compound; symmetry; functional; result
MnNi3Cu4 intermetallic; C2/m; DFT (r2SCAN); "mean Bader basin volume V_Bader of Mn 10.5 Å³; mean Bader basin volume V_Bader of Ni 11.7 Å³; mean Bader basin volume V_Bader of Cu 11.2 Å³"
ordered Mg0.5Cd0.5Te; I-42d; DFT-PBEsol; bulk modulus B 39 GPa
VMnAl2 intermetallic; F-43m; SG4; lowest zone-center optical phonon frequency (negative if imaginary) 212.8 cm-1
Tutton's salt Cs2Mg(SO4)2·6H2O; -; r2SCAN+U+rVV10; ΔHf -1.56 eV per atom